First-principles data

According to r²SCAN+rVV10, Au3Pt7Se20 (space group P2/m, No. 10) has a conventional cell volume (Z = 1) of 622.5 Å³ and a volume per atom of 20.75 Å³.

According to r2SCAN meta-GGA, Y2Be3Si6O18 (space group P6/mcc) has a cell volume (Z = 2) of 761.0 Å³.